Computed values

According to r2SCAN+rVV10, CoGa(110) on an AlAs(110) substrate has a shortest distance across of 2.43 Å and an interface dipole of 0.807 eV.

At the r2SCAN+rVV10 level, Nb4N5(001) on a SiC2N4(100) substrate shows a shortest distance across of 2.17 Å and an interface dipole of -3.85 eV.

At the r2SCAN+rVV10 level, V3B2(110) on an In2O3(110) substrate shows a shortest distance across of 1.86 Å and an interface dipole of 0.966 eV.

According to r2SCAN+rVV10, LaCuO3(01-12) on an Y2MoO6(100) substrate has a shortest distance across of 2.16 Å and an interface dipole of -1.03 eV.